First-principles data

Within PBEsol, trigonal Sr3MnNi2O9 (space group P-3m1) (remark: doubtful: the cell and its end members may not have kept one structure) is found to have an excess enthalpy over a mechanical mixture of Pm-3m SrNiO3 and Pm-3m SrMnO3 of -2.300 meV/atom.